Simulation summary

Hf6ZnGa (P4/mmm) was studied in r2SCAN, where its average imaginary part of the interband relative permittivity (800–2500 nm) equals 49.
Within r2SCAN+rVV10 with HSE06 band edges, the point defect Se_{As} in As2SeS2 (P21/c) (site 4e at 0.05 0.13 0.28, in the growth that favours it most) is found to have a defect formation energy at mid-gap of 0.94 eV.